Computed values

Task: estimate the r²SCAN result for Pt9Ag17Al [R3m].
Answer: unit cell volume (hexagonal axes) 1319 Å³, number of atoms in the cell 81 and volume per atom 16.29 Å³

Task: estimate the LDA result for MgMnSe2 [P-4m2].
Answer: unit cell volume 96.07 Å³ and number of formula units Z 1

Q: What does PET-OMat-S (machine-learned potential) give for Ga2PAs [Pm]?
A: The unit cell volume is 267.5 Å³ and the number of formula units Z is 3.

Q: What does SevenNet-0+D3(BJ) (machine-learned potential) give for Mo2Se3Te [P-3m1]?
A: The unit cell volume is 254.2 Å³, the number of formula units Z is 2 and the volume per atom is 21.18 Å³.

Q: What does r²SCAN give for PrInSe2 [Amm2]?
A: The unit cell volume is 208.3 Å³ and the number of formula units Z is 2.

Q: What does r²SCAN+D4 give for PCl5 [P-43m]?
A: The unit cell volume is 178.7 Å³ and the number of atoms in the cell is 6.

Q: What does r²SCAN+D3(BJ)-ATM give for AgCuCdSnSeS3 [P1]?
A: The unit cell volume (Z = 1) is 186.2 Å³.

Q: What does PET-MAD-S 1.6 (machine-learned potential) give for Ba2Zn2SiGa [P-6m2]?
A: The unit cell volume is 165.6 Å³ and the number of atoms in the cell is 6.